Computed values

[r2SCAN+rVV10 shifted to the HSE06 gap] SbTeCl (space group #186): RI (long-wavelength limit) = 3.17, high-frequency dielectric constant = 10.1, real part of the complex refractive index at 589 nm = 3.89, optical anisotropy Δn in the long-wavelength limit = 0.346, optical birefringence at 589 nm = 0.674, E_onset (direct absorption, α = 1/μm) = 1.97 eV
[r2SCAN+U shifted to the HSE06 gap] Ra2MnF6 (space group #164): RI (long-wavelength limit) = 1.60, high-frequency dielectric constant = 2.57, real part of the complex refractive index at 589 nm = 1.61, optical anisotropy Δn in the long-wavelength limit = 0.006, optical birefringence at 589 nm = 0.006, Abbe number (ν_d) = 83
[r2SCAN shifted to the HSE06 gap] CsAc(CO3)2 (space group #15): RI (long-wavelength limit) = 1.63, high-frequency dielectric constant = 2.66, real part of the complex refractive index at 589 nm = 1.65, optical anisotropy Δn in the long-wavelength limit = 0.096, optical birefringence at 589 nm = 0.101, Abbe number (ν_d) = 63
[r2SCAN shifted to the HSE06 gap] SrCu2GeS4 (space group #31): RI (long-wavelength limit) = 2.48, high-frequency dielectric constant = 6.16, real part of the complex refractive index at 589 nm = 2.68, optical anisotropy Δn in the long-wavelength limit = 0.068, optical birefringence at 589 nm = 0.088, E_onset (direct absorption, α = 1/μm) = 2.58 eV
[r2SCAN+rVV10 shifted to the HSE06 gap] Sc2SeSBr2 (space group #25): RI (long-wavelength limit) = 2.35, high-frequency dielectric constant = 5.52, real part of the complex refractive index at 589 nm = 2.52, optical anisotropy Δn in the long-wavelength limit = 0.199, optical birefringence at 589 nm = 0.305, E_onset (direct absorption, α = 1/μm) = 3.02 eV
[r2SCAN shifted to the HSE06 gap] Ra2AcRuO6 (space group C2/m): RI (long-wavelength limit) = 2.22, high-frequency dielectric constant = 4.92, real part of the complex refractive index at 589 nm = 2.33, optical anisotropy Δn in the long-wavelength limit = 0.020, optical birefringence at 589 nm = 0.038, E_onset (direct absorption, α = 1/μm) = 3.02 eV
[r2SCAN+rVV10 shifted to the HSE06 gap] Cs2TaNiS4 (space group #70): RI (long-wavelength limit) = 2.06, high-frequency dielectric constant = 4.24, real part of the complex refractive index at 589 nm = 2.15, optical anisotropy Δn in the long-wavelength limit = 0.244, optical birefringence at 589 nm = 0.279, E_onset (direct absorption, α = 1/μm) = 2.58 eV
[r2SCAN shifted to the HSE06 gap] Ba2ScHO3 (space group #107): RI (long-wavelength limit) = 1.97, high-frequency dielectric constant = 3.88, real part of the complex refractive index at 589 nm = 2.01, optical anisotropy Δn in the long-wavelength limit = 0.026, optical birefringence at 589 nm = 0.028, Abbe number (ν_d) = 31
[r2SCAN shifted to the HSE06 gap] La2Cd2AsPO2 (space group #99): RI (long-wavelength limit) = 2.97, high-frequency dielectric constant = 8.82, real part of the complex refractive index at 589 nm = 3.46, optical anisotropy Δn in the long-wavelength limit = 0.073, optical birefringence at 589 nm = 0.260, E_onset (direct absorption, α = 1/μm) = 2.07 eV
[r2SCAN+U shifted to the HSE06 gap] CsBa2Ti2F11 (space group I-4m2): RI (long-wavelength limit) = 1.51, high-frequency dielectric constant = 2.28, real part of the complex refractive index at 589 nm = 1.53, optical anisotropy Δn in the long-wavelength limit = 0.019, optical birefringence at 589 nm = 0.041, Abbe number (ν_d) = 30
[r2SCAN+U shifted to the HSE06 gap] CaMo2O(PO4)2 (space group #62): RI (long-wavelength limit) = 1.86, high-frequency dielectric constant = 3.47, real part of the complex refractive index at 589 nm = 1.90, optical anisotropy Δn in the long-wavelength limit = 0.044, optical birefringence at 589 nm = 0.043, Abbe number (ν_d) = 28